Computed values

Crystal & Symmetry & Case & Functional & Remark & Result \\
\hline
Cl$_{6}$InLiMg & P$\bar{3}$1c & - & r²SCAN & - & r2SCAN band gap before spin-orbit correction 4.24 eV \\
Ba$_{4}$CuO$_{12}$Sb$_{3}$ & Im$\bar{3}$m & - & r²SCAN & - & vibrational Helmholtz free energy at 50 K 51 meV atom⁻¹; vibrational Helmholtz free energy at 100 K 49 meV atom⁻¹; vibrational Helmholtz free energy at 200 K 36 meV atom⁻¹; vibrational Helmholtz free energy at 298 K 14 meV atom⁻¹; vibrational Helmholtz free energy at 600 K -92 meV atom⁻¹; vibrational Helmholtz free energy at 1000 K -290 meV atom⁻¹ \\
ordered GaSe$_{0.5}$S$_{0.5}$ & R3m & (0001) in-plane biaxial strain of +2% & r2SCAN+D3(BJ) & - & conduction-band effective mass 0.18 m_e \\
Co$_{2}$FeMn$_{2}$Ni$_{2}$Pt & Amm2 & SL with (m, n) = (1, 1) & r²SCAN & doubtful: it includes the strain energy of another functional's geometry & ΔH$_{f}$ -0.08 eV/atom \\
KNa2AuO2 & Pnnm & - & SevenNet-l3i5 (machine-learned potential) & - & lowest optical-branch frequency at the BZ center (negative for an imaginary mode) 50.67 cm^-1 \\
NaTc3As2 & P6/mmm & - & r²SCAN & - & calculated density 7.30 g/cm^3; E$_{hull}$ (compound itself excluded from the hull) 459 meV atom⁻¹; cohesive energy 4.12 eV/atom; density of states at the Fermi level 0.63 per eV per atom \\
ordered Sn$_{0.5}$Ge$_{0.5}$ & C2/m & - & revTPSS & doubtful & mean magnitude of the group velocity on the Fermi surface 8.802 10⁵ m/s \\
La4Se3SO4 & Cm & - & PBEsol & doubtful & hole eff. mass (directional harmonic avg.) 0.635 m_e \\